First-principles data

compound, symmetry, method, result
Hf5In4Zn, P4/mmm, DFT-r2SCAN, unscreened plasma energy of free electrons 4.45 eV; least unscreened plasma energy over polarisations 2.72 eV; lowest plasmon 14.03 eV; sunlight absorbed by an opaque piece 46 %; daylight through a 10 nm film 27 %; width of hyperbolic range 0.00 eV
AuGa3Sn4Sr2, P-4m2, DFT-r2SCAN, unscreened plasma energy of free electrons 5.16 eV; least unscreened plasma energy over polarisations 1.80 eV; lowest plasmon 12.08 eV; sunlight absorbed by an opaque piece 37 %; daylight through a 10 nm film 18 %; width of hyperbolic range 0.19 eV
Al4Li9, C2/m, DFT-r2SCAN, unscreened plasma energy of free electrons 4.18 eV; least unscreened plasma energy over polarisations 3.46 eV; lowest plasmon 11.62 eV; sunlight absorbed by an opaque piece 44 %; daylight through a 10 nm film 27 %; width of hyperbolic range 0.00 eV
La3NiPt2Rh6, R-3m, DFT-r2SCAN, unscreened plasma energy of free electrons 3.09 eV; least unscreened plasma energy over polarisations 2.87 eV; lowest plasmon 10.30 eV; plasmonic quality −ε1/ε2 at 633 nm 0.28; sunlight absorbed by an opaque piece 36 %; daylight through a 10 nm film 19 %
IrSbSr, Pnma, DFT-r2SCAN, unscreened plasma energy of free electrons 3.48 eV; least unscreened plasma energy over polarisations 2.81 eV; lowest plasmon 13.56 eV; plasmonic quality −ε1/ε2 at 633 nm 0.17; sunlight absorbed by an opaque piece 48 %; daylight through a 10 nm film 48 %
Ca2Ag2In, C2/c, DFT-r2SCAN, unscreened plasma energy of free electrons 3.81 eV; least unscreened plasma energy over polarisations 3.06 eV; lowest plasmon 3.29 eV; width of clear window above plasmon 0.00 eV; plasmonic quality −ε1/ε2 at 633 nm 1.0; sunlight absorbed by an opaque piece 30 %
C3HfZr2, C2/m, DFT-r2SCAN, unscreened plasma energy of free electrons 3.37 eV; lowest plasmon 16.25 eV; sunlight absorbed by an opaque piece 52 %; daylight through a 10 nm film 32 %; width of hyperbolic range 0.00 eV; mean interband ε2 from 800 to 2500 nm 25
Ag4ScY3, P4/mmm, DFT-r2SCAN, unscreened plasma energy of free electrons 4.77 eV; least unscreened plasma energy over polarisations 4.33 eV; lowest plasmon 11.30 eV; plasmonic quality −ε1/ε2 at 633 nm 0.56; sunlight absorbed by an opaque piece 39 %; daylight through a 10 nm film 52 %